Computed values

[r2SCAN+rVV10] Cs3As [I4/m]: unit-cell volume = 1831 Å³, number of atoms in the cell = 32, volume per atom = 57.22 Å³
[r2SCAN meta-GGA] Pb2CdS2F2 [P4_2/nmc]: volume of the unit cell (Z = 2) = 290.8 Å³
[SevenNet-l3i5 (machine-learned potential)] ScIn2AlO6 [R3]: cell volume V (hexagonal axes) = 350.3 Å³, number of formula units Z = 3
[PET-OMat-S (machine-learned potential)] beta-Al2TiO5 [Cmcm]: cell volume = 334.9 Å³, number of atoms in the cell = 32
[r2SCAN meta-GGA] Sc4ZrAg5 [P4/mmm]: cell volume V (Z = 1) = 199.4 Å³
[revTPSS] TiN: unit cell volume (8 atoms) = 76.36 Å³
[GGA-PBEsol] Au3In2Sb2 [P-1]: unit cell volume (7 atoms) = 164.1 Å³
[r2SCAN meta-GGA] Y2ScRu2 [Immm]: volume of the conventional unit cell (10 atoms) = 214.9 Å³
[r2SCAN meta-GGA] Ni2RhPt2 [P4mm]: cell volume (10 atoms) = 132.4 Å³
[r2SCAN meta-GGA] MoPdPt [Cmmm]: cell volume (12 atoms) = 180.8 Å³
[PET-OMat-S (machine-learned potential)] LaNi2Ge2 [I4/mmm]: volume of the conventional unit cell = 175.2 Å³, number of atoms in the cell = 10
[r2SCAN+U] Ba2InUO6 [Fm-3m]: unit cell volume = 634.0 Å³, number of atoms in the cell = 40
[SCAN] Mg4SnGe [P4/mmm]: unit cell volume = 141.2 Å³, number of formula units Z = 1
[rev-vdW-DF2] KSbI4 [C2/m]: unit cell volume = 511.3 Å³, number of atoms in the cell = 12, volume per atom = 42.61 Å³
[GAM] Pb2HgSeTe2 [I4/mmm]: volume of the conventional unit cell = 443.7 Å³, number of atoms in the cell = 12
[r2SCAN meta-GGA] LaHfNi2 [Amm2]: unit cell volume = 152.1 Å³, number of atoms in the cell = 8
[r2SCAN+rVV10] Sn5SbTe4 [R-3m]: unit-cell volume (hexagonal axes) = 928.5 Å³, number of atoms in the cell = 30
[rev-vdW-DF2] Pt2Si [I4/mmm]: cell volume = 94.19 Å³, number of atoms in the cell = 6
[GFN1-xTB (tight binding)] Al4P3As [P3m1]: conventional cell volume = 171.7 Å³, number of formula units Z = 1
[GGA-PBEsol] TaIrCo2 [P4/mmm]: volume of the conventional unit cell (Z = 1) = 50.76 Å³
[PET-OMat-S+D3(BJ) (machine-learned potential)] In3GaTeSe3 [P3m1]: unit cell volume = 473.5 Å³, number of formula units Z = 2, volume per atom = 29.59 Å³
[r2SCAN meta-GGA] AgGaTe2 [I-42d]: conventional cell volume = 490.4 Å³, number of formula units Z = 4
[GGA-PBE] Pt4NiGe5 [P3m1]: volume of the conventional unit cell (Z = 1) = 176.4 Å³
[GGA-PBE] Cs2NaI [R-3m]: conventional cell volume (hexagonal axes, Z = 3) = 853.1 Å³
[r2SCAN+rVV10] Rb2HgCd2Te4 [Ima2]: cell volume (Z = 4) = 1301 Å³, volume per atom = 36.14 Å³
[r2SCANh] Mg8Hg7PbSi16As32 [I-4]: cell volume (128 atoms) = 3041 Å³
[PET-MAD-S 1.6 (machine-learned potential)] NaAuAs [P6_3/mmc]: unit cell volume = 141.8 Å³, number of formula units Z = 2, volume per atom = 23.63 Å³
[r2SCAN meta-GGA] Hg4ZnCd5S6Te4 [Cm]: unit cell volume = 1146 Å³, number of formula units Z = 2, volume per atom = 28.66 Å³
[r2SCAN+rVV10] Sn2Te2Se [R-3m]: unit cell volume (hexagonal axes, Z = 3) = 446.7 Å³
[AM05] tetragonal WO3 [P4/ncc]: unit-cell volume (Z = 4) = 214.7 Å³, volume per atom = 13.42 Å³
[GGA-PBEsol] Ti5Mn4Co [P4/mmm]: volume of the conventional unit cell (10 atoms) = 126.4 Å³
[revPBE+D3] CoGa3 [P4_2/mnm]: cell volume = 241.9 Å³, number of formula units Z = 4